DFT results

compound; symmetry; functional; 248 nm k value of the film; optical constant n of the film at a wavelength of 248 nm
Ga4Au4K; P4_2/nmc, No. 137; r2SCAN, with independent particles; 1.79; 1.15